First-principles data

HSE06 + spin-orbit coupling gives valence-band holes in tetragonal Ga2SiSe (#122) a highest power factor over relaxation time (300 K) of 16 ×10¹⁰ W/(m K² s), a highest power factor over relaxation time (600 K) of 49 ×10¹⁰ W/(m K² s) and a highest power factor over relaxation time (900 K) of 84 ×10¹⁰ W/(m K² s).
r2SCAN predicts that orthorhombic YMg2In3 (#65) has an elastic constant (C11) of 93.7 GPa, an elastic constant (C12) of 30.4 GPa, an elastic constant (C13) of 39.8 GPa, an elastic constant (C22) of 90.5 GPa, an elastic constant (C23) of 37.8 GPa and an elastic constant (C33) of 98.7 GPa.
r2SCAN predicts that Mo3Zn2N (P4132) has a mean linear thermal expansion at 300 K of 8.8 ppm/K, a mean linear thermal expansion from 300 to 1000 K of 9.6 ppm/K, a fully quasi harmonic thermal expansion at 300 K of 9.2 ppm/K, an electrons part of thermal expansion of 0.1 ppm/K, a mean Gruneisen parameter at 300 K of 2.17 and a thermal pressure at 300 K of 6.2 MPa/K.
r2SCAN gives rhombohedral Li2BaMg2Ge2 (#166) a resistivity times mean free path along worst axis of 336 ×10⁻¹⁶ Ω m².
r²SCAN+rVV10 predicts that rhombohedral LiCaPdAgSb2 (#160) has a volume of 22.8 Å³/atom.
HSE06 predicts that a disordered solid solution of Sc0.75Ga0.25TaO4 (#13) has a computed band gap with spin-orbit coupling of 5.46 eV, a computed least direct gap of 5.70 eV and a computed gap bowing of 1.57 eV.
PBEsol predicts that cubic VRuAuZn (#216) (remark: without LO-TO splitting) has a highest zone-center phonon frequency of 197 cm-1.
r2SCAN predicts that hexagonal Hf2Co12P7 (#174) has a largest atomic moment of 1.24 μB, a magnetisation of 0.35 T, a size of the spin polarisation at Fermi level of 37 % and a lead of parallel spins over the best other order of 55 meV per magnetic atom.